Formula	Symmetry	Case	Method	Result
NaBiAsBr	No. 160	nanosheet, 1 layer	PBE+D3(BJ)	cleaving energy 1.04 J m⁻²
Ac₃BiTe₆	No. 167	-	DFT-HSE06	calculated energy gap 1.39 eV